Simulation summary

cubic PbLa₃I₃ (I4₁32, No. 214), (100) slab, top layer LaI, then PbLaI by r2SCAN+rVV10 → directionally averaged tensile surface stress 0.4 N/m
trigonal Rb₂HfF₆ (P-3m1, No. 164), (0001) slab, top layer Rb, then 3 F by r2SCAN → directionally averaged tensile surface stress 0.0 N/m